In(SeH)Se [Cc, No. 9]; r2SCAN+rVV10; per-atom electron population of the occupied In(5s) states: 1.0; VBM-referenced center of mass of the occupied In 5s partial DOS: -6.13 eV; per-atom electron population of the occupied In(5p) states: 1.6; per-atom electron population of the occupied H(1s) states: 0.6; VBM-referenced center of mass of the occupied H 1s partial DOS: -4.54 eV; per-atom electron population of the occupied Se(4p) states: 4.5
La4C2Cl5 [Immm, No. 71]; r2SCAN+rVV10 (remark: metallic, and in good metals electrons carry most of the heat); B/G: 1.81; compressional wave velocity: 4.15 km s⁻¹; transverse elastic wave velocity v_t: 2.34 km s⁻¹; Debye sound velocity v_D: 2.60 km s⁻¹; Debye temperature θ_D: 267 K; lower limit of lattice thermal conductivity: 0.58 W/(m K)
Hg5MgSe5Te [Pmm2, No. 25]; HSE12; calculated direct band gap: 0.507 eV
CsKPH [P3m1]; r2SCAN+rVV10 shifted to the HSE06 gap; n(E ⊥ c) at 589 nm: 2.39; n (E ∥ c, λ = 589 nm): 2.18
Sr3Cu2O5 [Immm, No. 71]; r²SCAN; electron effective mass m*: 4.90 m₀
amorphous Si0.74Mg0.19B0.07O1.78; r2SCAN with HSE06's shift (remark: a learned potential made the glass); calculated E_Tauc: 6.679 eV; index of refraction at 633 nm: 1.484
CrZrCN (11-20) surface [R3m, No. 160], t_film = 9.4 Å; PBEsol+DMFT (remark: not the ground state); largest lasting magnetic moment of any d shell in the paramagnetic regime: 1.605 μ_B; maximum instantaneous local moment of a d shell: 2.361 μ_B
Ba7MnFe6F34 [C2/m]; HSE06; largest sphere-integrated Mn moment magnitude: 4.17 μ_B; largest sphere-integrated Fe moment magnitude: 4.10 μ_B; largest sphere-integrated F moment magnitude: 0.10 μ_B
BeMoN2 [P63mc, No. 186]; r2SCAN+rVV10; total magnetic moment per atom: 0.0 Bohr magnetons per atom
CsRbMgPb [Ama2, No. 40]; r²SCAN; per-atom electron population of the occupied Cs(5p) states: 6.0; VBM-referenced center of mass of the occupied Cs 5p partial DOS: -10.01 eV; per-atom electron population of the occupied Rb(4p) states: 6.0; VBM-referenced center of mass of the occupied Rb 4p partial DOS: -12.73 eV; per-atom electron population of the occupied Pb(6s) states: 1.8; VBM-referenced center of mass of the occupied Pb 6s partial DOS: -7.77 eV
Rb2Cd5As4 [Cmcm, No. 63]; r2SCAN+rVV10; stiffness matrix element C11: 83.2 GPa; stiffness matrix element C12: 25.7 GPa; stiffness matrix element C13: 28.6 GPa; stiffness matrix element C22: 74.0 GPa; stiffness matrix element C23: 19.2 GPa; stiffness matrix element C33: 88.0 GPa
Eu2TaN3 [Cmc21, No. 36]; r²SCAN; total magnetic moment per atom: 2.3 Bohr magnetons per atom
SrAl2O4 [P21]; r²SCAN; ΔH_f: -3.3 eV atom⁻¹; vs expt.: formation enthalpy -554.98 kcal/mol (298 K)
Nb6MnFe [I4/mmm]; r²SCAN; average Nb Bader charge: 0.19 e; average Mn Bader charge: -0.45 e; average Fe Bader charge: -0.70 e
RuCoNi2 (10-10) surface [R-3m, No. 166], t_film = 5.1 Å; HSE06; electronic density of states near the Fermi level (within about 0.2 eV): 0.320 states/eV per atom; DOS spin polarization near E_F: -10.97 %; maximum local spin moment: 2.324 μ_B
zinc-blende ZnSe [F-43m], Ni on Zn's site; r2SCAN with HSE06 band edges (remark: further charges may be stable); donor level (+1/0) above E_v: 0.26 eV; donor ionization energy (+1/0): 2.15 eV; acceptor ionization energy (0/−1): 1.82 eV; acceptor level (0/−1) below E_c: 0.59 eV; vs expt.: ZnSe (F-43m): defect level above the valence band 0.15 eV (for Ni, donor (0/+), substitutional on cation site), defect level above the valence band 0.16 eV (for Ni, single donor (0/+)), defect level above the valence band 1.85 eV (for Ni, single acceptor (0/-)), defect level above the valence band 1.85 eV (for Ni, acceptor (-/0), substitutional on cation site)